Calculated properties

(110) Lu2ZrO5 surface (Cmcm), slab thickness = 7.6 Å by PBEsol -> surface ionization energy 5.61 eV
(110) MgGa2O4 surface (P4122), terminated by half a plane of Ga over MgGaO4, from the bulk band edges by r2SCAN -> surface ionization energy 6.61 eV
(110) AgMg2AlTe4 surface (I-42m), terminated by AgAlTe2 over Te, from the bulk band edges by r²SCAN+rVV10 -> surface ionization energy 5.79 eV
(100) La5Ir2O12 surface (C2/m), terminated by 2 La over 4 O, from the bulk band edges by HSE06 -> surface ionization energy 2.72 eV